Simulation summary

Within optB86b-vdW, As1 Ce2 Cl2 I1 (P4mm, tetragonal) (remark: another spin order may be lower) is found to have a net magnetic moment of 1.85 μB/formula unit.